Simulation summary

compound & space group & method & result \\
\hline
Ag4Se2S & C2/m & r2SCAN & wavelength (dip in reflectance) 410 nm; reflectance (dip in reflectance) 29 % \\
YIn8 & I4/mmm, no. 139 & r2SCAN & volume 25.7 Å³ per atom \\